## hexagonal Ta7Fe3B8 [P6/mmm]
r2SCAN results
unscreened plasma energy of free electrons: 2.53 eV
least unscreened plasma energy over polarisations: 2.35 eV
lowest plasmon: 22.52 eV
sunlight absorbed by an opaque piece: 44 %
daylight through a 10 nm film: 23 %
width of hyperbolic range: 0.00 eV

## monoclinic CoPb2I6 [C2/m]
PBEsol+DMFT results
largest lasting moment of a d shell in the paramagnet: 2.959 μB
largest instantaneous moment of a d shell: 2.968 μB

## Pt3Se2 [R32]
r2SCAN results
states at the Fermi level per eV per atom of its element (Pt 5d): 0.39
states at the Fermi level per eV per atom of its element (Se 4p): 0.26

## Ag2MnF6 [P42/mnm]
r²SCAN+SOC results
magnetic anisotropy constant: -0.053 MJ/m³
magnetic anisotropy energy: -0.044 meV per magnetic atom
spin magnetisation: 0.27 T